With r2SCAN, we obtain for intermetallic MgHfPt2 in P4/mmm, tetragonal a DOS at the Fermi level (SOC included) of 0.45 per eV per atom and an atomisation energy per atom including spin-orbit effects of 5.50 eV/atom.